Simulation summary

* PdBr2 (space group Pnnm, No. 58): DFT-r2SCAN volume of the conventional unit cell (6 atoms) 177.8 Å³, volume per atom 29.63 Å³
* Mn2V4O13 (space group C2/m, No. 12): r2SCAN+U volume of the conventional unit cell 461.3 Å³, number of atoms in the cell 38, volume per atom 12.14 Å³